First-principles data

GaInSbAs (Cc) by hybrid DFT (HSE06) => V/N 28.5 Å3/atom
double perovskite strontium magnesium molybdenum oxide (P2_1/c), at T = 300 K by DFT (r2SCAN) => a-axis phonon thermal conductivity κ_ph 2.7 W/m-K, b-axis lattice thermal conductivity 2.8 W/m-K, κ_ph ∥ c 2.5 W/m-K
Pd8TeS (P-4), sheared by +4.5% between the [110] and [001] axes by vdW-DF => computed band gap E_g 0.00 eV
CdMgSSe(100) slab (Pmn2_1), 10.4 Å thin film by DFT (r2SCAN) => conduction band minimum below the vacuum level 3.65 eV
AuPt4La2As3 (P-4m2) by DFT (r2SCAN) => V/N 20.1 Å3/atom
MgCdSe2 (R3m) by r2SCAN+rVV10 => energy above the convex hull 15 meV atom⁻¹, cohesive energy per atom 3.22 eV per atom, density ρ 4.50 g/cm³
Sn2CdMgAs4 (I-4), Mg_Cd center, at the defect's most favorable μ limit by r2SCAN+rVV10 with HSE06 band edges => formation energy ΔE_f with the Fermi level at the center of the bandgap -0.03 eV
SrFeF5 (P21/c), (010) surface, ending in half a plane of F over F by r2SCAN+U => computed surface electronic gap 2.97 eV
Fe6LiP4 (P-6m2) by DFT (r2SCAN) (remark: the magnetic order is undecided) => total magnetic moment per atom 0.61 μ_B/atom
ZnIrTa (P-62m) by DFT (r2SCAN) (remark: metallic, and in good metals electrons carry most of the heat) => Pugh ratio (K/G) 2.90, longitudinal acoustic velocity 4.62 km/s, v_t 2.25 km/s, Debye velocity 2.52 km/s, Debye temperature 303 K, κ_L,min 0.83 W/m-K
γ-indium(II) selenide (R3m) by r2SCAN+rVV10 and r2SCAN (remark: signs depend on the cell's orientation) => piezoelectric matrix element d15 (strain-charge form) 4.1 pC/N, piezoelectric matrix element d22 (strain-charge form) -0.1 pC/N, piezoelectric matrix element d31 (strain-charge form) 0.3 pC/N, piezoelectric matrix element d33 (strain-charge form) -0.2 pC/N
ReKBr6 (R-3), Ru_Re center, 1-in-4 replacement by DFT (PBEsol) => spin polarization near E_F 40.23 %